Ba3Mg2As4 [C2/m, no. 12], for T = 600 K by r2SCAN+rVV10 => lattice contribution to the thermal conductivity along a within one grain of size 100 nm 0.80 W/m-K, single-grain lattice thermal conductivity κl (b axis, 100 nm grain) 1.3 W/m-K, κL ∥ c (within one 100 nm grain) 0.71 W/m-K
MgGeP2 [P-4m2], at 600 K by DFT-r2SCAN => lattice contribution to the thermal conductivity along a within one grain of size 100 nm 9.9 W/m-K, single-grain lattice thermal conductivity κl (b axis, 100 nm grain) 9.9 W/m-K, κL ∥ c (within one 100 nm grain) 5.3 W/m-K
SrCaTe4 [P4/nbm, no. 125], for T = 300 K by r2SCAN+rVV10 => lattice contribution to the thermal conductivity along a within one grain of size 100 nm 1.5 W/m-K, single-grain lattice thermal conductivity κl (b axis, 100 nm grain) 1.5 W/m-K, κL ∥ c (within one 100 nm grain) 1.0 W/m-K
MnV2TeO7 [P-1], at 300 K by r2SCAN+U => lattice contribution to the thermal conductivity along a within one grain of size 100 nm 4.2 W/m-K, single-grain lattice thermal conductivity κl (b axis, 100 nm grain) 3.5 W/m-K, κL ∥ c (within one 100 nm grain) 2.3 W/m-K